Computed values

Compound	Symmetry	Theory	Theoretical VBM–CBM gap [eV]
Hf2NbN3	P-3m1	WC	0.0